Simulation summary

crystal; symmetry; system; method; result
Al2 Cu1; P3̄m1; +1.5% uniaxial deformation along [11̄00], cell otherwise fixed; revPBE; lowest optical phonon at the zone centre (negative if imaginary) 154.1 cm⁻¹
La3 N1 Y1; Pm3̄m; -; DFT (PBEsol); "lowest optical phonon at the zone centre (negative if imaginary) 77.98 cm⁻¹; electron-phonon coupling constant λ 0.718; electrons' mean free path at 300 K 2.972 nm"
Cd1 N2 Si1; P3m1; at the lattice parameters of ZnSiN₂; optB88-vdW; lowest optical phonon at the zone centre (negative if imaginary) 72.20 cm⁻¹
Ga4PAsSb2; I-42m; -; PET-OMat-S+D3(BJ) (machine-learned potential); lowest optical phonon at the zone centre (negative if imaginary) 63.65 cm⁻¹